MgZn2O3 (space group P3m1, #156), +3% biaxial strain in the (0001) plane | r²SCAN | relative change in the (0001) interplanar spacing: -2.276 %
Ca2Al2Te5 (space group P-3m1, #164), +1.6% biaxial strain in the (0001) plane | HSE06+D3 | relative change in the (0001) interplanar spacing: -1.063 %
SrGaB2O6 (space group R-3), +1% biaxial strain in the (0001) plane | r²SCAN | relative change in the (0001) interplanar spacing: -1.409 %
ordered Cd0.2Zn0.8O (space group R3m, #160), +2% biaxial strain in the (0001) plane | HSE06 | relative change in the (0001) interplanar spacing: -1.630 %
B2PAs (space group P3m1, #156), +2.4% biaxial strain in the (0001) plane | PBEsol | relative change in the (0001) interplanar spacing: -0.293 %